Computed values

| Crystal | Space group | Functional | Result |
|---|---|---|---|
| Al2 Ge2 O7 | C2/c, #15 | r²SCAN | electron polaron level below the CBM 2.26 eV; electron self-trapping energy 0.06 eV |
| monoclinic Li2TiO3 | - | r²SCAN | electron polaron level below the CBM 1.81 eV; electron self-trapping energy 0.70 eV; EST (electron localised on a metal or metalloid) 0.70 eV |